Simulation summary

C₁₃H₁₉N₅O₃ (P-1) by r2SCAN+rVV10 -> mean Bader charge (C) 0.66 e, mean Bader charge (H) 0.09 e, mean Bader charge (O) -1.25 e, mean Bader charge (N) -1.32 e
Li7PaO6 (P1) by r2SCAN -> mean Bader charge (Li) 0.88 e, mean Bader charge (Pa) 2.85 e, mean Bader charge (O) -1.51 e
CuNi (Pmmn) by r2SCAN -> mean Bader charge (Ni) -0.04 e, mean Bader charge (Cu) 0.04 e
ZrBr₃ (P6₃/mcm) by r2SCAN+rVV10 -> mean Bader charge (Zr) 1.85 e, mean Bader charge (Br) -0.62 e
CuPdHfSi₂ (I-4m2) by r2SCAN -> mean Bader charge (Hf) 1.68 e, mean Bader charge (Pd) -0.98 e, mean Bader charge (Cu) -0.09 e, mean Bader charge (Si) -0.30 e
Cs₂Pu₃O₁₄Te₂ (P-1) by r2SCAN+U -> mean Bader charge (Cs) 0.92 e, mean Bader charge (Pu) 2.76 e, mean Bader charge (Te) 2.34 e, mean Bader charge (O) -1.06 e
Pr2Ta2O7Cl2 (C2/m) by r2SCAN -> mean Bader charge (Pr) 2.24 e, mean Bader charge (Ta) 3.02 e, mean Bader charge (O) -1.29 e, mean Bader charge (Cl) -0.76 e
K₃CmO₃ (Imma) by r2SCAN -> mean Bader charge (K) 0.79 e, mean Bader charge (Cm) 1.89 e, mean Bader charge (O) -1.42 e